DFT-r2SCAN gives Mg4Ag3Sn [R-3m] a formation energy of -0.17 eV per atom. DFT-r2SCAN gives As2NiRh3 [Ibam] a formation energy of -0.39 eV per atom. WC predicts that C3Sc2Y4 [C2/m] (remark: doubtful: it includes the strain energy of another functional's geometry) has a formation energy of -0.38 eV per atom. DFT-r2SCAN predicts that CaO6SnTi2 [Amm2] has a formation energy of -2.97 eV per atom. PET-MAD-S 1.6 (machine-learned potential) gives As2In7Sb5 [R3m] a formation energy of -0.26 eV per atom. Measurements on Mg2C3 (Pnnm) find a formation enthalpy of 79.5 kJ/mol (298 K). DFT-HSE06 gives Mg2C3 (dimagnesium tricarbide) [C2/m] a formation energy of 0.17 eV per atom. r²SCAN+rVV10 predicts that C16H11BrO [Pc] has a formation energy of -0.03 eV per atom. DFT-r2SCAN predicts that Cu3WAs2 [P-4m2] has a formation energy of 0.11 eV per atom. DFT (LDA) gives GeLi2O5Ti [P4/nmm] a formation energy of -2.62 eV per atom. PET-OMat-S (machine-learned potential) gives Cd2Hg2Se5Sn [I-4m2] a formation energy of -0.36 eV per atom. TPSS gives Cd2HgBe2S5 [R3m] (remark: doubtful: it includes the strain energy of another functional's geometry) a formation energy of -0.55 eV per atom. DFT-PBEsol gives Al5Pt2Rh [P3m1] a formation energy of -0.42 eV per atom. r²SCAN+D3(BJ) predicts that SrCaMgPAs [Cmc21] has a formation energy of -1.31 eV per atom. DFT-r2SCAN predicts that AlAu2Mg3 [Immm] has a formation energy of -0.43 eV per atom. optB88-vdW predicts that SrPdSb [P63/mmc] has a formation energy of -0.93 eV per atom. MACE-MPA-0 (machine-learned potential) gives Bi5Ga2O2Sc [I4/mmm] a formation energy of -0.43 eV per atom. DFT-PBEsol gives Ag3Te2 [P4mm] a formation energy of -0.01 eV per atom. DFT-HSE06 predicts that STeY2 [R-3m] has a formation energy of -1.89 eV per atom. DFT-r2SCAN gives NaO8Se2Y [I-4] a formation energy of -1.67 eV per atom. DFT-r2SCAN gives Hf3NP [Cmcm] a formation energy of -1.47 eV per atom. DFT-r2SCAN gives Cu4RhZn5 [P4/mmm] a formation energy of -0.18 eV per atom. r²SCAN+U predicts that KCrAs2O7 [P-1] has a formation energy of -1.83 eV per atom. r²SCAN+rVV10 gives Sn(CH3)2(SCN)2 [Pmmn] a formation energy of -0.01 eV per atom. DFT-PBEsol predicts that AuCaSnY [F-43m] has a formation energy of -0.78 eV per atom. DFT-r2SCAN gives LaB3O6 (lanthanum metaborate) [C2/c] a formation energy of -2.98 eV per atom. PET-MAD-S 1.6 (machine-learned potential) gives K2PbSnGeS4 [Cm] a formation energy of -0.83 eV per atom. DFT-r2SCAN gives LaIrSn3 [I4mm] a formation energy of -0.63 eV per atom. DFT-HSE06 gives Bi2CsRbSr2 [P4mm] a formation energy of -0.81 eV per atom. r²SCAN+SOC predicts that AuCuPt2 [I4/mmm] has a formation energy of -0.02 eV per atom. DFT-r2SCAN gives GeTe3Zr [Pnma] a formation energy of -0.64 eV per atom. vdW-DF2 predicts that BaHf2LaO5 [P4/mmm] (remark: doubtful: it includes the strain energy of another functional's geometry) has a formation energy of -3.38 eV per atom. r²SCAN+rVV10 predicts that MgRuCl6 [P-31m] has a formation energy of -1.28 eV per atom.